According to r²SCAN with HSE06 band edges, an O monovacancy (V_O) in Ca9CdO10 (calcium cadmium oxide) in C2/m, no. 12 (Wyckoff 8j, x = 0.25, y = 0.1, z = 0.25) (remark: further charges may be stable) has an E_ZPL (electron capture, initial charge +2) of 2.85 eV, a reorganization energy for electron capture by the q = +2 defect of 0.75 eV, an avg. phonon energy (e⁻ capture at q = +2) of 49 meV, a Huang–Rhys factor S (lower bound, electron capture, q = +2) of 15.4, a classical energy barrier to non-radiative electron capture by the defect in charge state +2 of 1.46 eV and a free-to-bound emission peak (radiative electron capture, initial q = +2) of 2.09 eV. According to r²SCAN with HSE06 band edges, a H interstitial (H_i) in NaS2 (sodium sulfide) in I-42d, no. 122 has an E_ZPL (electron capture, initial charge 0) of 1.75 eV, a reorganization energy for electron capture by the q = 0 defect of 0.44 eV, an avg. phonon energy (e⁻ capture at q = 0) of 41 meV, a Huang–Rhys factor S (lower bound, electron capture, q = 0) of 10.7, a classical energy barrier to non-radiative electron capture by the defect in charge state 0 of 0.99 eV and a free-to-bound emission peak (radiative electron capture, initial q = 0) of 1.31 eV. According to r²SCAN with HSE06 band edges, a native Sr interstitial (Sr_i) in Sr4Nb2O9 (strontium niobium oxide) in P6_3/m, no. 176 (remark: further charges may be stable) has a zero-phonon line for hole capture in charge state +1 of 3.34 eV, a reorganisation energy λ for hole capture by a centre of charge +1 of 1.04 eV, an average vibrational quantum for hole capture by a center of charge +1 of 66 meV, a Huang–Rhys factor S (lower bound, hole capture, q = +1) of 15.8, a classical hole capture barrier (q = +1) of 1.26 eV and a peak emission energy Eem for hole capture at charge +1 (if radiative) of 2.29 eV. According to r²SCAN with HSE06 band edges, a Mg monovacancy (V_Mg) in olivine-type Al2MgS4 (remark: further charges may be stable) has an E_ZPL (electron capture, initial charge -1) of 2.55 eV, a reorganization energy for electron capture by the q = -1 defect of 0.58 eV, an avg. phonon energy (e⁻ capture at q = -1) of 42 meV, a Huang–Rhys factor S (lower bound, electron capture, q = -1) of 14.0, a classical energy barrier to non-radiative electron capture by the defect in charge state -1 of 1.65 eV and a free-to-bound emission peak (radiative electron capture, initial q = -1) of 1.96 eV. At the r²SCAN+rVV10 with HSE06 band edges level, Cl-site O (O_Cl) in NbSeCl3 in P2/c, no. 13 (4g site at (0.25, 0.05, 0.8)) shows a zero-phonon line for hole capture in charge state -1 of 1.16 eV. At the r²SCAN with HSE06 band edges level, a native O interstitial (O_i) in Sr2GeO4 in P2_1/c, no. 14 shows an E_ZPL (electron capture, initial charge -1) of 2.81 eV, a reorganization energy for electron capture by the q = -1 defect of 1.86 eV, an avg. phonon energy (e⁻ capture at q = -1) of 63 meV, a Huang–Rhys factor S (lower bound, electron capture, q = -1) of 29.5, a classical energy barrier to non-radiative electron capture by the defect in charge state -1 of 0.12 eV and a free-to-bound emission peak (radiative electron capture, initial q = -1) of 0.95 eV. At the r²SCAN+rVV10 with HSE06 band edges level, Sb-site Y (Y_Sb) in antimonselite (Sb2Se3) (4c site (0.03, 0.25, 0.17)) (remark: further charges may be stable) shows an E_ZPL (electron capture, initial charge +2) of 0.90 eV. According to r²SCAN with HSE06 band edges, S vacancy in SrYAgS3 in Pnma (site 4c at 0.12 0.25 0.87) (remark: further charges may be stable) has an E_ZPL (electron capture, initial charge +2) of 1.67 eV, a reorganization energy for electron capture by the q = +2 defect of 0.64 eV, an avg. phonon energy (e⁻ capture at q = +2) of 19 meV, a classical energy barrier to non-radiative electron capture by the defect in charge state +2 of 0.42 eV, a free-to-bound emission peak (radiative electron capture, initial q = +2) of 1.03 eV and an emission FWHM at 300 K for electron capture in charge state +2 of 0.44 eV. According to r²SCAN with HSE06 band edges, Hg-site Ni (Ni_Hg) in HgBeS2 (mercury beryllium sulfide) in I-42d, no. 122 (remark: further charges may be stable) has a zero-phonon line for hole capture in charge state -1 of 1.92 eV, a reorganisation energy λ for hole capture by a centre of charge -1 of 0.34 eV, an average vibrational quantum for hole capture by a center of charge -1 of 40 meV, a Huang–Rhys factor S (lower bound, hole capture, q = -1) of 8.5, a classical hole capture barrier (q = -1) of 1.82 eV and a peak emission energy Eem for hole capture at charge -1 (if radiative) of 1.57 eV. According to r²SCAN+rVV10 with HSE06 band edges, a Sb monovacancy (V_Sb) in stibnite Sb2S3 (4c site (0.03, 0.25, 0.17)) has an E_ZPL (electron capture, initial charge +2) of 1.56 eV, a reorganization energy for electron capture by the q = +2 defect of 0.30 eV, an avg. phonon energy (e⁻ capture at q = +2) of 29 meV, a Huang–Rhys factor S (lower bound, electron capture, q = +2) of 10.4, a classical energy barrier to non-radiative electron capture by the defect in charge state +2 of 1.30 eV and a free-to-bound emission peak (radiative electron capture, initial q = +2) of 1.26 eV. According to r²SCAN with HSE06 band edges, interstitial N in Ca3BN3 in P4/mmm has a zero-phonon line for hole capture in charge state -1 of 0.70 eV, a reorganisation energy λ for hole capture by a centre of charge -1 of 0.64 eV, an average vibrational quantum for hole capture by a center of charge -1 of 83 meV, a Huang–Rhys factor S (lower bound, hole capture, q = -1) of 7.7 and a classical hole capture barrier (q = -1) of 0.00 eV. At the r²SCAN with HSE06 band edges level, a native Ti interstitial (Ti_i) in tetragonal TiPbO3 in P4mm, no. 99 shows a zero-phonon line for hole capture in charge state +3 of 1.61 eV, a reorganisation energy λ for hole capture by a centre of charge +3 of 0.66 eV, an average vibrational quantum for hole capture by a center of charge +3 of 60 meV, a classical hole capture barrier (q = +3) of 0.34 eV, a peak emission energy Eem for hole capture at charge +3 (if radiative) of 0.95 eV and an emission FWHM at 300 K for hole capture in charge state +3 of 0.52 eV.